DFT results

DFT-r2SCAN predicts that Y3CuAu3 intermetallic (Imm2, No. 44) has an unscreened Drude ħω_p of 3.77 eV, a lowest bare plasma energy over all polarisations of 3.30 eV, a lowest-energy plasmon of 12.42 eV, a plasmonic FOM (−Re ε/Im ε) at 633 nm of 0.77, a solar-weighted absorptance of an optically thick sample of 35 % and a visible light transmittance of a 10 nm film of 38 %.